We ran PET-OMat-S (machine-learned potential) on CaFeRuGe2 [I-4m2] and found that its lowest q = 0 optical phonon frequency ν_opt (minus sign if imaginary) is 110.8 cm^-1.
When CaScB12 [P4/mmm] is calculated with r2SCAN meta-GGA, the average Bader volume of Ca is 12.9 Å3, the average Bader volume of Sc is 12.5 Å3 and the average Bader volume of B is 9.3 Å3.
When holes in strontium arsenide [Pnma] is calculated with HSE06 + spin-orbit coupling, the S at carrier concentration 1e+18 cm⁻³ and T = 600 K is 616 μV K⁻¹, the S at carrier concentration 1e+19 cm⁻³ and T = 600 K is 420 μV K⁻¹, the S at carrier concentration 1e+20 cm⁻³ and T = 600 K is 235 μV K⁻¹ and the S at carrier concentration 1e+21 cm⁻³ and T = 600 K is 94 μV K⁻¹.
When the copper–magnesium complex (Cu(i)–Mg(Al)) in sapphire (alumina) is calculated with HSE06 hybrid DFT (remark: the host may rearrange around Mg_Al–Cu_i(-2); Mg_Al–Cu_i can rearrange into a lower defect), the metastable (-1/-2) thermodynamic transition level above the valence band edge is 7.21 eV and the metastable (-1/-2) thermodynamic transition level below the conduction band edge is 0.89 eV.